Computed values

A Co_{W} center in Rb2WO4 (C2/m, No. 12) was studied in HSE06, where its (+1/0) level relative to the valence band maximum equals 0.81 eV, its (+1/0) level's depth below the conduction band minimum equals 5.36 eV, its (0/-1) level relative to the valence band maximum equals 2.91 eV, its (0/-1) level's depth below the conduction band minimum equals 3.27 eV, its (-1/-2) level relative to the valence band maximum equals 4.25 eV and its (-1/-2) level's depth below the conduction band minimum equals 1.92 eV.
Within r²SCAN, Ni2Pd5Pt2 (C2/m) is found to have a minimum Ni–Pd interatomic distance of 2.67 Å, a minimum Ni–Pt interatomic distance of 2.68 Å, a Pd–Pd nearest-neighbor distance of 2.70 Å and a minimum Pd–Pt interatomic distance of 2.70 Å.
Within r2SCAN+rVV10, GdBrF2 (R-3m, No. 166) is found to have a Vzz(Gd) of 6.00 ×10²¹ V/m², a η of the EFG at Gd of 0.00, a magnitude of e²qQ/h at the Gd site of 184 MHz, a highest Gd NQR frequency of 92.2 MHz, a Vzz(Br) of -1.70 ×10²¹ V/m² and a η of the EFG at Br of 0.00.
Y2HfN3 (I4/mmm, No. 139) was studied in r²SCAN, where its DOS at the Fermi level equals 0.18 per eV per atom.
K6O2Te (P-31m, No. 162) was studied in SevenNet-l3i5 (machine-learned potential), where its E_form equals -1.06 eV per atom.
calcite-type InBO3 (R-3c) was studied in a thermal average over PBEsol's bands (fitted to HSE06's), where its valence-band conductivity effective mass based on HSE06 bands equals 1.654 m_e.
Within r²SCAN, Hf3CoC (Cmcm, No. 63) is found to have a product of resistivity and electron mean free path along the least favourable axis of 49.8 ×10⁻¹⁶ Ω m².
Within HSE06+SOC, n-type carriers in delafossite AgInO2 is found to have a maximum S²σ/τ at 300 K of 2.4 ×10¹⁰ W/(m K² s), a maximum S²σ/τ at 600 K of 6.7 ×10¹⁰ W/(m K² s) and a maximum S²σ/τ at 900 K of 12 ×10¹⁰ W/(m K² s).